DFT results

compound & space group & functional & remark & result \\
\hline
MgCdTe2 & P4/mmm & HISS & - & volume of the conventional unit cell 108.3 Å³; number of formula units Z 1; volume per atom 27.07 Å³ \\
weissbergite (TlSbS2) & - & RPBE & - & unit-cell volume (Z = 4) 624.8 Å³ \\
PbSnSTe & I-4m2 & PET-OMat-S (machine-learned potential) & - & unit cell volume 485.3 Å³; number of atoms in the cell 16 \\
InMoO4 & P-3m1 & r²SCAN+U & - & unit-cell volume (Z = 2) 217.4 Å³ \\
Al2TaNbO8 & Immm & PBE & - & unit-cell volume 253.5 Å³; number of atoms in the cell 24 \\
HgF2 & Fm-3m & PET-MAD-S 1.6 (machine-learned potential) & - & unit cell volume 170.9 Å³; number of formula units Z 4; volume per atom 14.24 Å³ \\
Tl2Sr3I8 & C2/m & r²SCAN+rVV10 & - & conventional cell volume 1245 Å³; number of formula units Z 2 \\
lithium niobite (LiNbO2) & - & PET-MAD-S 1.6 (machine-learned potential) & - & unit cell volume 76.47 Å³; number of formula units Z 2 \\
Cu5Sn2Te7 & C2 & PBE & - & unit-cell volume (28 atoms) 808.9 Å³; volume per atom 28.89 Å³ \\
Mg2CuGaS4 & I-42m & MS2 & - & unit-cell volume (Z = 2) 331.7 Å³ \\
SnSi4Ge5 & Imm2 & GFN1-xTB (tight binding) & - & unit-cell volume 480.7 Å³; number of formula units Z 2 \\
K2Ra2BaO4 & R-3m & HSEsol & - & cell volume V (hexagonal axes, Z = 3) 581.6 Å³ \\
VNi2Si2 & I4/mmm & HSE06 & - & unit-cell volume 121.8 Å³; number of formula units Z 2 \\
Pb4Cd4Se2Te3S3 & Pm & PBEsol & doubtful: the cells may differ in a second way, such as a distortion that only some of them made, so their differences needn't come from the stated change & unit cell volume (16 atoms) 448.8 Å³ \\
Pb5CdSe6 & C2/m & HSE06 & - & unit cell volume (24 atoms) 680.4 Å³ \\
AgAl3In2Se8 & P-4 & WC & - & cell volume 359.8 Å³; number of formula units Z 1; volume per atom 25.70 Å³ \\
K2AgSb & Cmcm & WC & - & unit cell volume (Z = 4) 529.0 Å³ \\
Al6Ge & P-4m2 & r2SCAN & - & volume of the conventional unit cell (77 atoms) 1307 Å³ \\
Y2Sc3Al2InN8 & Pmm2 & r2SCAN & - & unit cell volume 187.2 Å³; number of atoms in the cell 16 \\
Ti2NbB4 & Immm & PBEsol & - & unit-cell volume 136.6 Å³; number of atoms in the cell 14 \\
TaPd7 & I4/mmm & r2SCAN & - & unit-cell volume (Z = 2) 241.4 Å³ \\
BiNi2AlO6 & R3 & r²SCAN+U+rVV10 & - & unit cell volume (hexagonal axes, 30 atoms) 313.2 Å³ \\
Sc4Ru2PdGa & R-3m & r2SCAN & - & volume of the unit cell (hexagonal axes, Z = 3) 411.4 Å³ \\
MnGa2Sn & P21/c & r2SCAN & - & unit-cell volume (Z = 4) 298.2 Å³ \\
bcc Ag & - & PBE & - & volume of the conventional unit cell (2 atoms) 35.97 Å³ \\
Ge5Si & I-4m2 & HSE06 & - & unit cell volume 267.4 Å³; number of atoms in the cell 12 \\
GdRh & Pm-3m & r2SCAN & - & cell volume V 40.94 Å³; number of formula units Z 1 \\
Cs2KAg3C6 & C2/m & PBEsol & doubtful: it relaxed to a cell whose proportions differ from the given one's by over 8% & volume of the unit cell (Z = 2) 662.4 Å³ \\
Y3Au2Mg3 & P-62m & r2SCAN & - & unit cell volume 198.9 Å³; number of atoms in the cell 8; volume per atom 24.86 Å³ \\
UAsTe & P4/nmm & LDA & - & unit cell volume 140.0 Å³; number of atoms in the cell 6 \\
Ta6AgAu & Pm-3 & r2SCAN & - & cell volume (8 atoms) 142.0 Å³ \\
Ba2MnTiO6 & Fm-3m & r²SCAN+U & - & unit cell volume 492.8 Å³; number of formula units Z 4 \\